r2SCAN meta-GGA gives Bi12GaO20 (space group I23, No. 197) a net moment m per formula unit of 0.00 Bohr magnetons.

r2SCAN meta-GGA predicts that Al2TeSe2 (space group Cc, No. 9) has a net moment m per formula unit of 0.00 Bohr magnetons.

r2SCAN+rVV10 predicts that As14Te13S8 (space group R-3, No. 148) has a net moment m per formula unit of 0.00 Bohr magnetons.

GGA-PBEsol predicts that Ta2WCo (space group Fm-3m, No. 225) (remark: another spin order may be lower) has a net moment m per formula unit of 1.03 Bohr magnetons.

vdW-DF-cx gives PbBi2O4 (space group C2, No. 5) a net moment m per formula unit of 0.00 Bohr magnetons.

DFT-LDA predicts that CuCr2Se4 (space group Fd-3m) has a net moment m per formula unit of 5.08 Bohr magnetons.

r2SCAN0 predicts that Sr26PbO27 (space group Fm-3m, No. 225) has a net moment m per formula unit of 0.00 Bohr magnetons.

r2SCAN meta-GGA predicts that Sr2BiTaO6 (space group C2/m) has a net moment m per formula unit of 0.00 Bohr magnetons.

HSE06 hybrid DFT predicts that cubic lanthanum ferrite (space group Pm-3m, No. 221) (remark: another spin order may be lower) has a net moment m per formula unit of 5.00 Bohr magnetons.

r2SCAN+U gives CeNiF6 (space group R-3, No. 148) (remark: the magnetic order is undecided) a net moment m per formula unit of 2.0 Bohr magnetons.

r2SCAN meta-GGA predicts that SrMoN2 (space group P63/mmc) has a net moment m per formula unit of 0.00 Bohr magnetons.

r2SCAN meta-GGA gives inverse perovskite Ti3AlN a net moment m per formula unit of 0.00 Bohr magnetons.

r2SCAN meta-GGA gives Ba2Au3Pb5 (space group Ibam, No. 72) a net moment m per formula unit of 0.00 Bohr magnetons.

r2SCAN meta-GGA gives ZnNiCr4S8 (space group F-43m) a net moment m per formula unit of 10.00 Bohr magnetons.

HSE06 hybrid DFT predicts that Y2Co2Sn (space group P2/m, No. 10) (remark: another spin order may be lower) has a net moment m per formula unit of 2.08 Bohr magnetons.

r2SCAN meta-GGA gives BaPd (space group Pm-3m, No. 221) a net moment m per formula unit of 0.00 Bohr magnetons.

r2SCANh predicts that GdRh (space group Pm-3m) has a net moment m per formula unit of 6.9 Bohr magnetons.

r2SCAN meta-GGA gives Cs2ZrSe3 (space group Cmcm, No. 63) a net moment m per formula unit of 0.00 Bohr magnetons.

r2SCAN meta-GGA predicts that ThTl3 (space group Pm-3m, No. 221) has a net moment m per formula unit of 0.00 Bohr magnetons.

r2SCAN+rVV10 predicts that Zr2In3 (space group P4/m, No. 83) has a net moment m per formula unit of 0.00 Bohr magnetons.

HSE06 hybrid DFT predicts that BaRu(SO4)2 (space group C2/m, No. 12) has a net moment m per formula unit of 0.00 Bohr magnetons.

PBE+U predicts that Y3Mn2Sb3O14 (space group R-3m, No. 166) has a net moment m per formula unit of 0.00 Bohr magnetons.

r2SCAN+U gives ScCrF6 (space group R-3, No. 148) a net moment m per formula unit of 0.00 Bohr magnetons.

r2SCAN meta-GGA gives beta-lithium aluminide a net moment m per formula unit of 0.00 Bohr magnetons.